DFT results

| Crystal | Space group | Functional | Result |
|---|---|---|---|
| B2 DyMg | - | r²SCAN | cell volume V (2 atoms) 54.36 Å³ |
| NaCaLuF$_6$ | No. 44 | HSEsol | cell volume V 229.5 Å³; number of atoms in the cell 18 |